First-principles data

Cs6Ho21Te34Cl (space group C2/m, monoclinic) by r2SCAN+rVV10 → electrons per atom (filled shells, Cs 5p) 6.0, band centre from the valence band top (filled shells, Cs 5p) -8.62 eV, electrons per atom (filled shells, Ho 5d) 1.9, electrons per atom (filled shells, Te 5s) 1.7, band centre from the valence band top (filled shells, Te 5s) -10.51 eV, electrons per atom (filled shells, Te 5p) 4.6
AsN (space group C2/m, monoclinic) by r2SCAN+rVV10 → electrons per atom (filled shells, As 4s) 1.8, band centre from the valence band top (filled shells, As 4s) -9.80 eV, electrons per atom (filled shells, As 4p) 3.0, band centre from the valence band top (filled shells, As 4p) -2.42 eV, electrons per atom (filled shells, N 2p) 3.0, band centre from the valence band top (filled shells, N 2p) -6.55 eV
Sr5Ca2Bi5 (space group C2/m, monoclinic) by r2SCAN+rVV10 → electrons per atom (filled shells, Bi 6s) 1.8, band centre from the Fermi level (filled shells, Bi 6s) -9.81 eV, electrons per atom (filled shells, Bi 6p) 4.8, band centre from the Fermi level (filled shells, Bi 6p) -1.17 eV
TlLa2AgS4 (space group Cmcm, orthorhombic) by r2SCAN+rVV10 → electrons per atom (filled shells, Tl 6s) 1.9, band centre from the valence band top (filled shells, Tl 6s) -4.24 eV, electrons per atom (filled shells, Tl 6p) 0.9, electrons per atom (filled shells, Ag 4d) 9.8, band centre from the valence band top (filled shells, Ag 4d) -3.74 eV, electrons per atom (filled shells, La 5d) 1.8